Simulation summary

With r²SCAN, we obtain for trigonal AlMoSbO6 (P-31c) an energy above the convex hull of 127 meV/atom, a cohesive energy of 5.33 eV per atom, a calculated density of 5.97 g/cm3 and a spin-orbit-corrected formation energy per atom of -2.125 eV per atom.
With r²SCAN, we obtain for LiHo3Ge2O8F2 (C2/c) a conduction-band effective mass of 0.51 m_0.
Calculations on rhombohedral LaPtZn2 (R3m) with MACE-MPA-0 (machine-learned potential) (remark: without LO-TO splitting) yield a highest Γ-point phonon frequency of 192 cm^-1.
Calculations on Ge vacancy in ScGeSbO6 (P42nm) with r2SCAN with HSE06 band edges yield an unpaired electron count at charge +1 of 1, an unpaired electron count at charge 0 of 0.00, an unpaired electron count at charge -3 of 1 and an unpaired electron count at charge -4 of 0.00.